According to r²SCAN+rVV10, the (010) surface of Ag3AsS4 (Pmn2_1) has a surface semilocal electron affinity of 4.87 eV and a surface semilocal ionisation energy of 5.82 eV.
At the DFT-r2SCAN level, the (100) surface of Cs2SnF4 (Fmm2) (remark: the crystal distorts in a learned potential) shows a surface semilocal electron affinity of 1.23 eV and a surface semilocal ionisation energy of 5.10 eV.